HSE gives tetragonal CdZnSi₂As₄ in I4̄ a total spin moment of 0.00 μB/formula unit.
r²SCAN+rVV10 predicts that MgSc2S4 in P2/m has a total spin moment of 0.00 μB/formula unit.
r²SCAN+U predicts that BaSnVF6 in P1 has a total spin moment of 3.00 μB/formula unit.
LAK gives Ta2MnFe in P4/mmm a total spin moment of 0.87 μB/formula unit.
r²SCAN predicts that hexagonal Sc₅Ga₃Al in P6₃/mcm has a total spin moment of 0.68 μB/formula unit.
HSEsol gives LiGaGeSe4 in I-4 a total spin moment of 0.00 μB/formula unit.
r²SCAN+D4 predicts that manganese(II) aluminate spinel in Fd3̄m (remark: in its own antiferromagnetic order) has a total spin moment of 0.00 μB/formula unit.
r²SCAN predicts that cubic ScNi₅ in F4̄3m has a total spin moment of 2.27 μB/formula unit.
r²SCAN+rVV10 predicts that orthorhombic Mn₂VS₃ in Pbcm has a total spin moment of 0.00 μB/formula unit.
r²SCAN gives TiNbS4 in P2/m a total spin moment of 0.00 μB/formula unit.
GGA-PBE predicts that rhombohedral RbVF₆ in R3̄m has a total spin moment of 0.00 μB/formula unit.
PBEsol+SOC predicts that tetragonal Co₂NiAl in P4/mmm (remark: other calculations of this phase find no net moment) has a total spin moment of 2.85 μB/formula unit.
r²SCAN+rVV10 predicts that Ba2FeTe3 in Pnma has a total spin moment of 0.00 μB/formula unit.
rMS-RPBEl gives tetragonal FeZn₂ in I4/mmm a total spin moment of 2.46 μB/formula unit.
r²SCAN predicts that tetragonal Sc₄OsSnBi₂ in P4/mmm (remark: the magnetic order is undecided) has a total spin moment of 0.00 μB/formula unit.
GGA-PBEsol predicts that Fe8Ga in Immm (remark: another spin order may be lower) has a total spin moment of 15.95 μB/formula unit.
r²SCAN+rVV10 predicts that rhombohedral KCuTiI₆ in R3 has a total spin moment of 0.00 μB/formula unit.
r²SCAN+rVV10 gives orthorhombic ZrNb₂H₆ in Immm a total spin moment of 0.00 μB/formula unit.
r²SCAN+rVV10 gives monoclinic Hf₅Se₈ in C2/m a total spin moment of 0.00 μB/formula unit.
vdW-DF-cx predicts that trigonal Bi₂In₂Te₅ in P3̄m1 has a total spin moment of 0.00 μB/formula unit.
r²SCAN+rVV10 predicts that monoclinic Ru(SCN)₂ in C2/m has a total spin moment of 0.00 μB/formula unit.
r²SCAN+U predicts that Zn2V3O8 in R-3m has a total spin moment of 0.00 μB/formula unit.
r²SCAN gives Na4CuO4 in I4/m (remark: the magnetic order is undecided) a total spin moment of 1.00 μB/formula unit.
GGA-PBE predicts that trigonal Ba₂MnSnO₆ in P3̄m1 (remark: another spin order may be lower) has a total spin moment of 3.0 μB/formula unit.